DFT results

Within r2SCAN+U, Fe₅O₄(PO₄)₂ [P-1, no. 2] is found to have a conventional cell volume of 206.3 Å³ and a number of atoms in the cell of 19.
CaYIr₂Rh₂ [Imm2, no. 44] was studied in r2SCAN+SOC, where its conventional cell volume equals 212.3 Å³ and its number of formula units Z equals 2.
TaTiSi₂ [Amm2, no. 38] was studied in SG4, where its conventional cell volume (Z = 2) equals 117.7 Å³ and its volume per atom equals 14.72 Å³.
Within SevenNet-0 (machine-learned potential), hexagonal Co₃N is found to have a conventional cell volume (Z = 2) of 78.01 Å³.